Calculated properties

formula & symmetry & theory & pressure coefficient of the HSE06 band gap [meV per GPa] \\
\hline
NaTl$_2$ScBr$_6$ & Fm$\bar{3}$m & HSE06, on r2SCAN+rVV10's cells & -5.0 \\